At the DFT-r2SCAN level, Zr6In5Sn [Immm] shows an absorption cross section per unit volume of a small sphere in water from 400 to 700 nm of 14 μm²/μm³ and an absorption cross section per unit volume of a small sphere in water from 700 to 1350 nm of 6.5 μm²/μm³.

At the DFT-r2SCAN level, Nb2RhGa3 [P6_3/mmc] shows an absorption cross section per unit volume of a small sphere in water from 400 to 700 nm of 13 μm²/μm³ and an absorption cross section per unit volume of a small sphere in water from 700 to 1350 nm of 4.5 μm²/μm³.

According to DFT-r2SCAN, ScRuSn [Cmcm] has an absorption cross section per unit volume of a small sphere in water from 400 to 700 nm of 12 μm²/μm³ and an absorption cross section per unit volume of a small sphere in water from 700 to 1350 nm of 5.1 μm²/μm³.

At the DFT-r2SCAN level, Sc4Sb2AsSe [P2/m] shows an absorption cross section per unit volume of a small sphere in water from 400 to 700 nm of 13 μm²/μm³ and an absorption cross section per unit volume of a small sphere in water from 700 to 1350 nm of 6.8 μm²/μm³.

At the DFT-r2SCAN level, Sr2Mg6Au3 [P-62m] shows an absorption cross section per unit volume of a small sphere in water from 400 to 700 nm of 28 μm²/μm³ and an absorption cross section per unit volume of a small sphere in water from 700 to 1350 nm of 2.7 μm²/μm³.

At the DFT-r2SCAN level, SrMgInGe2 [I-4m2] shows an absorption cross section per unit volume of a small sphere in water from 400 to 700 nm of 9.5 μm²/μm³ and an absorption cross section per unit volume of a small sphere in water from 700 to 1350 nm of 5.2 μm²/μm³.

At the DFT-r2SCAN level, Ca4PdCu3 [Pmm2] shows an absorption cross section per unit volume of a small sphere in water from 400 to 700 nm of 34 μm²/μm³ and an absorption cross section per unit volume of a small sphere in water from 700 to 1350 nm of 7.0 μm²/μm³.

At the DFT-r2SCAN level, SmCoSi3 [I4mm] shows an absorption cross section per unit volume of a small sphere in water from 400 to 700 nm of 12 μm²/μm³ and an absorption cross section per unit volume of a small sphere in water from 700 to 1350 nm of 3.9 μm²/μm³.

At the DFT-r2SCAN level, Mg4Pt3Zn [I4/mmm] shows an absorption cross section per unit volume of a small sphere in water from 400 to 700 nm of 19 μm²/μm³ and an absorption cross section per unit volume of a small sphere in water from 700 to 1350 nm of 2.9 μm²/μm³.

According to DFT-r2SCAN, MgNi6Si6 [P6/mmm] has an absorption cross section per unit volume of a small sphere in water from 400 to 700 nm of 15 μm²/μm³ and an absorption cross section per unit volume of a small sphere in water from 700 to 1350 nm of 5.1 μm²/μm³.

At the DFT-r2SCAN level, RuRh4Pt4 [I4/mmm] shows an absorption cross section per unit volume of a small sphere in water from 400 to 700 nm of 7.5 μm²/μm³ and an absorption cross section per unit volume of a small sphere in water from 700 to 1350 nm of 1.5 μm²/μm³.

According to DFT-r2SCAN, Sc11Pt4Al9 [Cmmm] has an absorption cross section per unit volume of a small sphere in water from 400 to 700 nm of 15 μm²/μm³ and an absorption cross section per unit volume of a small sphere in water from 700 to 1350 nm of 5.3 μm²/μm³.